CaZnSi (space group C2/m) by PBEsol → cell volume 228.7 Å³, number of atoms in the cell 12, volume per atom 19.05 Å³